Simulation summary

Within r2SCAN+rVV10, IrReAs2Te2 [P21] (gap: HSE06, wavelength: 589, thickness: 500) is found to have a theoretical Kane energy at the minimum direct band gap of 0.08 eV.

BaMgPF [P4/nmm] was studied in r2SCAN meta-GGA, where its theoretical Kane energy at the minimum direct band gap equals 0.00 eV.

AsO2 [Pnma] was studied in r2SCAN meta-GGA, where its theoretical Kane energy at the minimum direct band gap equals 0.25 eV.

SrSbS2F [P21/m] was studied in r2SCAN+rVV10, where its theoretical Kane energy at the minimum direct band gap equals 1.55 eV.

Within r2SCAN+rVV10, Ra2MgCl6 [Fm-3m] (gap: HSE06, wavelength: 589, thickness: 500) is found to have a theoretical Kane energy at the minimum direct band gap of 0.18 eV.

Within r2SCAN meta-GGA, La2CBr2 [R-3m] is found to have a theoretical Kane energy at the minimum direct band gap of 0.02 eV and a theoretical blueshift of the optical absorption onset from the electronic band gap of 0.20 eV.

Within r2SCAN+rVV10, Li3LaSb2 [P-3m1] is found to have a theoretical Kane energy at the minimum direct band gap of 1.80 eV.

TcF7 [Aea2] was studied in r2SCAN+rVV10, where its theoretical Kane energy at the minimum direct band gap equals 0.01 eV.

cubic perovskite AgMgF3 [Pm-3m] was studied in r2SCAN meta-GGA, where its theoretical Kane energy at the minimum direct band gap equals 0.00 eV.

Sr4SbBr5 [Immm] was studied in r2SCAN+rVV10, where its theoretical Kane energy at the minimum direct band gap equals 1.50 eV.

NaNbBr2Cl6 [P-1] (gap: HSE06, wavelength: 633, thickness: 500) was studied in r2SCAN meta-GGA, where its theoretical Kane energy at the minimum direct band gap equals 0.04 eV.

CsAu3Se2 [P-3m1] was studied in r2SCAN+rVV10, where its theoretical Kane energy at the minimum direct band gap equals 3.66 eV.